Compound  Space group  System  Method  Remark  Result
A-La2O3  -  (N_O + Zr_La) complex  hybrid DFT (HSE06)  shallow levels aren't counted  lowest stable charge state -2 e
SrPtGa  P63/mmc  -  DFT (r2SCAN)  -  enthalpy of formation -0.9 eV/atom
Hf3GeC2  P63/mmc  -  DFT (r2SCAN)  -  ε″ (interband, 3 eV) 12; ε″ (interband, 5 eV) 8.9
tetragonal LaTiN2  P4/mmm  -  DFT (PBEsol)  -  average volume per atom 14 Å^3/atom
Mg2Al3InO8  Cm  -  hybrid DFT (HSE06)  -  lowest Γ-point phonon frequency excluding acoustic modes (imaginary reported as negative) 44.66 cm^-1
trigonal CuZnInO3  P3m1  -  rev-vdW-DF2  -  enthalpy of formation -1.1 eV/atom
monoclinic C4H7N3O2  P2_1/c  -  r²SCAN+rVV10  -  average QTAIM atomic volume of C 7.9 Å^3; average QTAIM atomic volume of H 3.2 Å^3; average QTAIM atomic volume of O 17.2 Å^3; average QTAIM atomic volume of N 14.8 Å^3
monoclinic Ti2Ta2W2C3  C2/m  -  MACE-MPA-0 (machine-learned potential)  -  lowest Γ-point phonon frequency excluding acoustic modes (imaginary reported as negative) 95.64 cm^-1